Computed values

r²SCAN+rVV10 predicts that C8H12CoN2O4S [Pmc21] has a magnetisation of 0.14 T.
r2SCAN gives Gd₃AlO₆ [Cmc2₁] (at 300 K) a frequency below which heat is carried (50%) of 53 cm-1 and a frequency below which heat is carried (90%) of 164 cm-1.
r2SCAN gives CsCu₃O₂ [P3̄m1] (at 300 K) a frequency below which heat is carried in 100 nm grains (50%) of 61 cm-1 and a frequency below which heat is carried in 100 nm grains (90%) of 178 cm-1.
HSE06 gives Cs₃AcF₇ [Cm] a theoretical band gap of 1.67 eV.
r2SCAN predicts that CaSc₅Pt₆ [Cmmm] has a width of hyperbolic range of 0.00 eV and a mean interband ε2 from 800 to 2500 nm of 16.
r2SCAN predicts that MgPt₂Ag [P4/mmm] has a field gradient Vzz (Mg) of -0.79 ×10²¹ V/m², a field gradient's asymmetry (Mg) of 0.00, a quadrupole coupling size (Mg) of 3.80 MHz, a highest NQR line (Mg) of 1.14 MHz, a field gradient Vzz (Ag) of -6.67 ×10²¹ V/m² and a field gradient's asymmetry (Ag) of 0.00.
PBEsol gives Ba3NiNb2O9 [P-3m1] (-2.25% uniaxial strain along [11-20], other dimensions held) (remark: doubtful) a hole mass (harmonic mean over directions) of 3.102 m_e.
r²SCAN+rVV10 gives CsDyS₂ [P6₃/mmc] a vibrational free energy (50 K) of 28 meV/atom, a vibrational free energy (100 K) of 22 meV/atom, a vibrational free energy (200 K) of 0.0 meV/atom, a vibrational free energy (298 K) of -33 meV/atom, a vibrational free energy (600 K) of -179 meV/atom and a vibrational free energy (1000 K) of -432 meV/atom.
r²SCAN+rVV10 gives a phosphorene/MoₓW₁₋ₓS₂ (x = 0.75) van der Waals heterostructure a binding energy of 18.97 meV/Å², a spacing of 3.433 Å and an interface dipole of -0.015 eV.
HSE06 + spin-orbit coupling predicts that holes in LiSrB3S6 [Cc] has a Seebeck coefficient at 600 K (doping 1e+18 per cm³) of 724 μV/K, a Seebeck coefficient at 600 K (doping 1e+19 per cm³) of 525 μV/K, a Seebeck coefficient at 600 K (doping 1e+20 per cm³) of 327 μV/K and a Seebeck coefficient at 600 K (doping 1e+21 per cm³) of 132 μV/K.
r²SCAN+rVV10 predicts that Ca4Bi2Te [I-42d] has an energy above hull of 0.0 meV/atom, a cohesive energy of 3.67 eV/atom, a density of 5.38 g/cm³ and a formation energy with spin-orbit coupling of -1.299 eV/atom.
r2SCAN gives RaIrF₆ [R3̄] a site moments (Ir) of 0.51 μB.